Computed values

* Sr2Au3AgAl4 (C222), Ga substituting for Al (site 3 of 3), 1 in 12: r²SCAN unit-cell parameter a 6.297 Å, length of lattice vector b 6.309 Å, c-axis length 10.73 Å, average bond length at the dopant site (5 nearest neighbors) 2.647 Å, per-atom volume change ΔV/V_0 0.003 %